DFT results

CaGaTeO6 (P-31c, trigonal) | r²SCAN | stiffness coefficient c11 225 GPa | stiffness coefficient c12 116 GPa | stiffness coefficient c13 68.4 GPa | stiffness coefficient c33 107 GPa | stiffness coefficient c44 32.3 GPa | stiffness coefficient c15 6.9 GPa
Sr3La2YTe6 (C2/m, monoclinic) | r2SCAN+rVV10 | Sr 4d projected DOS at the Fermi level (states/eV per Sr atom) 0.33 | La 5d projected DOS at the Fermi level (states/eV per La atom) 1.20 | La 4f projected DOS at the Fermi level (states/eV per La atom) 0.16 | Y 4d projected DOS at the Fermi level (states/eV per Y atom) 0.98 | Te 5s projected DOS at the Fermi level (states/eV per Te atom) 0.003 | Te 5p projected DOS at the Fermi level (states/eV per Te atom) 0.063
HgCd3Te4 (P-43m), Hg vacancy, in the growth that favours it most | r2SCAN+rVV10 with HSE06 band edges (remark: further charges may be stable) | energy of formation for net charge +3 with the electron chemical potential at the VBM 2.05 eV | energy of formation for net charge +2 with the electron chemical potential at the VBM 1.89 eV | energy of formation for net charge 0 with the electron chemical potential at the VBM 1.98 eV | energy of formation for net charge -1 with the electron chemical potential at the VBM 2.01 eV | energy of formation for net charge -2 with the electron chemical potential at the VBM 2.35 eV
RbTl2AlF6 (R-3m) | r²SCAN | energy above the convex hull 2 meV per atom | cohesive energy per atom 4.34 eV atom⁻¹ | crystal density 5.77 g cm⁻³ | formation energy per atom including spin-orbit coupling -2.923 eV atom⁻¹
(101) MnCo4Ge6 surface (I-42m, tetragonal), a half layer of Ge termination above Ge and Co | r²SCAN | direction-averaged surface stress (tensile positive) -0.3 N/m
Cs3HSe2O8 phase III, electrons | r2SCAN with spin–orbit coupling | Seebeck coefficient at 900 K and a carrier concentration of 1e+18 cm⁻³ -564 μV K⁻¹ | Seebeck coefficient at 900 K and a carrier concentration of 1e+19 cm⁻³ -367 μV K⁻¹ | Seebeck coefficient at 900 K and a carrier concentration of 1e+20 cm⁻³ -180 μV K⁻¹ | Seebeck coefficient at 900 K and a carrier concentration of 1e+21 cm⁻³ -46 μV K⁻¹
cubic double perovskite barium gadolinium niobate | HSE | calculated Eg^dir 4.43 eV
Tl2CuZnF6 (I4/mmm, tetragonal) | r²SCAN | electron effective mass 25.00 mₑ
BaZrNb2O8 (P-3m1, trigonal) | r²SCAN | energy separation ΔE to the next valence band 0.03 eV
InNbO4 (indium niobate) (Pnc2, orthorhombic) | PET-MAD-S 1.6 (machine-learned potential) | average lattice thermal conductivity at room temperature 8.200 W/(m K) | average lattice thermal conductivity of the isotopically pure crystal at room temperature 8.205 W/(m K)
AgBiSCl2 (Cmcm, orthorhombic) | HSE06 with spin–orbit coupling | undoped electrical conductivity over relaxation time at 900 K 0.00058 ×10¹⁸ per Ω m s
Nb0.2857O0.7143 glass, Cu(i), site average | HSE (remark: this method missed its lab check; a learned potential made the glass; only 1 of 6 sites gave a value) | vertical transition level (0 → +1) relative to the valence band maximum 2.87 eV | EC − Et, vertical transition 0 → +1 1.43 eV
CuAl2AsSe2 (I-4m2, tetragonal), holes | r2SCAN with spin–orbit coupling (remark: The undoped crystal's own electrons and holes change the coefficient by 10 μV/K or more up to 10¹⁸ per cm³ at 900 K, and the second set's often at heavier doping and lower temperature too. Those values hang on the gap, and on giving electrons and holes the same relaxation time. r2SCAN usually makes a gap too narrow. HSE06 gives these bands a gap of 1.77 eV) | Seebeck coefficient at 600 K and a carrier concentration of 1e+18 cm⁻³ 697 μV K⁻¹ | Seebeck coefficient at 600 K and a carrier concentration of 1e+19 cm⁻³ 499 μV K⁻¹ | Seebeck coefficient at 600 K and a carrier concentration of 1e+20 cm⁻³ 307 μV K⁻¹ | Seebeck coefficient at 600 K and a carrier concentration of 1e+21 cm⁻³ 147 μV K⁻¹
SrCuP2 (Fmm2) | r²SCAN | magnitude of CQ(Cu) 8.94 MHz | frequency of the uppermost Cu NQR line 4.56 MHz
Ba2NpSe2S2 (I4/mmm, tetragonal) | r2SCAN+rVV10 | density of states effective mass for electrons 3.4 mₑ | effective density of states in the conduction band at room temperature 1.6e+20 cm^-3 | separation between the lowest conduction band and the next one of the same spin 0.06 eV | valence-band hole effective mass 2.7 mₑ | density-of-states mass md* for holes 2.7 mₑ | Nv at room temperature 1.1e+20 cm^-3
C11H8N2 (Fdd2, orthorhombic) | r2SCAN+rVV10 | number of electrons in occupied 2p states per C atom 2.8 | centre of gravity of the occupied C 2p states with respect to the top of the valence band -4.91 eV | number of electrons in occupied 1s states per H atom 0.7 | centre of gravity of the occupied H 1s states with respect to the top of the valence band -6.25 eV | number of electrons in occupied 2p states per N atom 3.3 | centre of gravity of the occupied N 2p states with respect to the top of the valence band -4.38 eV
VCrCo (P4/nmm, tetragonal) | r²SCAN | number of electrons in occupied 3d states per V atom 3.9 | band center ε_3d − EF of occupied V states -2.43 eV | number of electrons in occupied 3d states per Cr atom 5.1 | band center ε_3d − EF of occupied Cr states -2.40 eV | number of electrons in occupied 3d states per Co atom 7.7 | band center ε_3d − EF of occupied Co states -3.16 eV
TiAu4 (C2/m), Ni substituting for Ti, 1 in 6 | r²SCAN | electronic DOS in a window of about ±0.4 eV centered on the Fermi energy 0.547 states/eV per atom
SrGe2As2 (P42mc, tetragonal) | r2SCAN+rVV10 | B/G 1.81 | longitudinal sound velocity 4.28 km s⁻¹ | shear wave velocity 2.42 km s⁻¹ | average sound velocity 2.69 km s⁻¹ | Debye temperature θD 274 K | minimum phonon thermal conductivity 0.59 W/(m K)
CrW3(PO4)6 (P1, triclinic) | r2SCAN+U | B/G 1.48 | longitudinal sound velocity 5.24 km s⁻¹ | shear wave velocity 3.13 km s⁻¹ | average sound velocity 3.46 km s⁻¹ | Debye temperature θD 432 K | minimum phonon thermal conductivity 1.1 W/(m K)
YScO3 (yttrium scandate) (P63cm, hexagonal), (10-10) face, O termination above YScO, O and YScO3 | r²SCAN | specific surface energy 1.35 J/m^2
Pr2HgO2 (I4/mmm, tetragonal) | r²SCAN | crystal density 7.93 g cm⁻³ | energy relative to the most stable decomposition products 5 meV per atom | total density of states (TDOS) at EF 0.29 per eV per atom
CrIrSe (Cmcm, orthorhombic), with the lattice vectors of CrIrTe | HSE06+D3(BJ) | calculated bandgap 0.00 eV
Cu2MgSnTe4 (I-42m), Cu vacancy | r2SCAN+rVV10 with HSE06 band edges | E(-/0) - E_VBM 0.06 eV | E_CBM - E(-/0) 0.88 eV
HgCdSeS (R3m), holes | HSE06 with spin–orbit coupling | Seebeck coefficient at 600 K and a carrier concentration of 1e+18 cm⁻³ 540 μV K⁻¹ | Seebeck coefficient at 600 K and a carrier concentration of 1e+19 cm⁻³ 354 μV K⁻¹ | Seebeck coefficient at 600 K and a carrier concentration of 1e+20 cm⁻³ 188 μV K⁻¹ | Seebeck coefficient at 600 K and a carrier concentration of 1e+21 cm⁻³ 77 μV K⁻¹
BiS2 (bismuth disulfide) (P21, monoclinic) | r2SCAN+rVV10 shifted to the HSE06 gap | refractive index in the long-wavelength limit 3.43 | high-frequency relative permittivity 11.8 | RI at 589 nm 4.21 | double refraction at long wavelengths 0.092 | Δn at 589 nm 0.455 | direct absorption edge (α = 1 μm⁻¹) 1.60 eV
C20H22B2N2O14 (P-1) | r2SCAN+rVV10 | V/N 8.7 Å3/atom
Cd5HgS2Se4 (P1) | HSE | calculated bandgap 1.38 eV
KLa2NbO6 (C2/m, monoclinic) | GW (G₀W₀@HSE06) | calculated min. direct gap 5.879 eV
Ba2ZnInN (P21/m, monoclinic) | r2SCAN+rVV10 | stiffness coefficient c44 15.7 GPa | stiffness coefficient c55 9.7 GPa | stiffness coefficient c66 21.2 GPa | stiffness coefficient c15 1.6 GPa | stiffness coefficient c25 -4.9 GPa | stiffness coefficient c35 5.8 GPa
BaP3 (C2/m, monoclinic) | r²SCAN | minimum optical phonon frequency ω_min at the Γ point (imaginary modes negative) 68.00 cm^-1
K4SeS (R-3m, rhombohedral) | HSE | calculated Eg^dir 3.17 eV | calculated Eg (with SOC) 3.05 eV